Calculated properties

Calculations on holes in Sr3BiN [Pm-3m] with HSE06 + SOC yield a thermopower at 900 K for a doping level of 1e+18 cm⁻³ of 251 uV/K, a thermopower at 900 K for a doping level of 1e+19 cm⁻³ of 281 uV/K and a thermopower at 900 K for a doping level of 1e+20 cm⁻³ of 128 uV/K.
Calculations on Ta0.8Y0.2O2.3 on a 4H-SiC substrate with r2SCAN with hybrid band edges (remark: a learned potential made the glass; this method failed a lab check: barrier for electrons) yield a conduction band offset (Ta0.8Y0.2O2.3 relative to 4H-SiC) of 0.259 eV.
Calculations on Cs2Tl2Se3 [C2/m] with r2SCAN+rVV10 yield an energy above the ground-state hull of 52 meV atom⁻¹, a cohesion energy of 2.90 eV per atom, a mass per unit volume of 5.63 g/cm^3 and a spin-orbit-corrected formation energy per atom of -0.825 eV per atom.
Calculations on Bi2ZnB2O7 [Pba2] with DFT-r2SCAN yield an electron effective mass along the b axis of 0.48 m₀, an electron effective mass along [100] of 0.48 m₀ and a conduction-band effective mass along c of 0.53 m₀.
With r2SCAN+rVV10, we obtain for SrZrAs2 [R3m] a density of states at the Fermi level of 0.15 per eV per atom.
Calculations on BaCu [R-3m] with r2SCAN+rVV10 yield an exfoliation energy of 38.9 meV/Å^2, an energy cost per atom of exfoliating a layer of 165 meV atom⁻¹, a monolayer density of states at the Fermi level of 0.88 per eV per atom, a work function of the layer of 2.85 eV and a layer thickness between outermost atomic planes of 4.12 Å.
Calculations on NbPt3 [Pm-3m] with PET-OMat-S (machine-learned potential) yield a heat of formation of -0.5 eV per atom.
With HSEsol, we obtain for a CoAu2Zn5(100) slab [I4/mmm] (slab thickness = 5.9 Å) a calculated Eg of 0.0 eV.